{"formula": "rhombohedral Ti₃WHfC₅", "sg": "R3m", "case": "at 2 GPa", "xc": "r²SCAN", "atomic volume [Å3/atom]": 11}
{"formula": "tetragonal Ba₂ZrO₄(001) on top of cubic barium zirconate (100)", "xc": "r2SCAN+rVV10", "work of separation per unit area [J/m²]": 2.78, "minimum distance across the interface d_min [Å]": 2.09, "interfacial dipole [eV]": -1.58}
{"formula": "monoclinic TiSi₂O₆", "sg": "C2/c", "xc": "HSE06", "high-frequency dielectric constant": 3.19, "lowest zone-center optical phonon frequency [cm-1]": 118, "maximum zone-center phonon frequency with LO-TO splitting [cm-1]": 1208}
{"formula": "orthorhombic VGaMgO₄", "sg": "Imma", "case": "(101) facet, a half layer of O termination above Ga and, on the other side, a half layer of O termination above MgV₂", "xc": "r2SCAN+U", "mean surface energy γ [J/m²]": 1.91, "azimuthally averaged mean surface stress (tensile > 0) [N/m]": 1.6}
{"formula": "triclinic C₁₆H₁₀O₄", "sg": "P1̄", "xc": "r2SCAN+rVV10", "atomic volume [Å3/atom]": 9}
{"formula": "tetragonal Co₂NdB₂", "sg": "I4/mmm", "case": "(001) facet, Nd termination above B", "xc": "r²SCAN", "E_vac − EF [eV]": 3.1}
{"formula": "orthorhombic NiLa₂N₃", "sg": "Immm", "xc": "r²SCAN", "remark": "metallic, and in good metals electrons carry most of the heat", "ratio of bulk to shear moduli (K/G)": 1.88, "longitudinal acoustic velocity [km/s]": 6.12, "transverse wave speed cT [km/s]": 3.41, "average speed of sound [km/s]": 3.80, "Debye temperature TD [K]": 461, "κ_min [W/(m K)]": 1.2}
{"formula": "orthorhombic Cd₂PdNd", "sg": "Cmcm", "xc": "r²SCAN", "shortest Pd–Cd bond length [Å]": 2.83, "shortest Nd–Pd bond length [Å]": 2.89}
{"formula": "trigonal CuMgLaP₂", "sg": "P3m1", "xc": "r²SCAN", "remark": "signs depend on the cell's orientation", "ionic contribution to the clamped EO tensor element r13 [pm/V]": -1.84, "ionic contribution to the clamped EO tensor element r51 [pm/V]": -1.62, "ionic contribution to the clamped EO tensor element r33 [pm/V]": -1.20, "ionic contribution to the clamped EO tensor element r22 [pm/V]": 0.68}
{"formula": "rhombohedral magnesium titanate (101̄4) on monoclinic Al₂Ge₂O₇(100)", "xc": "r2SCAN+rVV10 with HSE06 band edges", "valence-band offset (MgTiO₃ minus Al₂Ge₂O₇) [eV]": -0.659, "conduction-band offset (MgTiO₃ minus Al₂Ge₂O₇) [eV]": -1.05}
{"formula": "ZrSiO4", "sg": "I41/amd", "case": "Al on Si's site next to P on Si's site", "xc": "HSE06", "spin magnetic moment in the +1 charge state [Bohr magnetons]": 1, "spin magnetic moment in the 0 charge state [Bohr magnetons]": 0, "spin magnetic moment in the -2 charge state [Bohr magnetons]": 0}
{"formula": "Nd3Os2O10", "sg": "C2/m", "xc": "r²SCAN", "formation energy [eV/atom]": -2.5}